Simulation summary

## Sn2TeI2 (R-3m, rhombohedral)
rev-vdW-DF2 results
theoretical density: 5.48 g cm⁻³
decomposition energy ΔEd (compound minus competing phases): 13 meV per atom

## Ni6Ge2As (P-62m)
r2SCAN meta-GGA results
theoretical density: 8.83 g cm⁻³
decomposition energy ΔEd (compound minus competing phases): 11 meV per atom
cohesive energy (E_coh): 4.53 eV atom⁻¹
N(EF): 0.22 per eV per atom

## PaO2I (Cmcm, orthorhombic)
r2SCAN+rVV10 results
theoretical density: 6.87 g cm⁻³
decomposition energy ΔEd (compound minus competing phases): -54 meV per atom
cohesive energy (E_coh): 6.61 eV atom⁻¹

## thallium borohydride (P42/nmc, tetragonal)
r2SCAN meta-GGA results
theoretical density: 4.68 g cm⁻³
decomposition energy ΔEd (compound minus competing phases): 5 meV per atom
cohesive energy (E_coh): 3.02 eV atom⁻¹